Simulation summary

Q: What does DFT (r2SCAN) give for hexagonal Ga6La2Sr in P6/mmm (spin-orbit: if heavy)?
A: The logarithmic moment ω_log of the Eliashberg spectral function at the r2SCAN level, after any spin-orbit correction is 11.0 meV, the London magnetic penetration depth of the defect-free crystal (r2SCAN plus any SOC correction) is 78 nm, the clean-limit coherence length (r2SCAN, with any SOC correction) is 1849 nm and the λep⟨(ħω)²⟩ in r²SCAN, including any correction for spin–orbit coupling is 69 meV².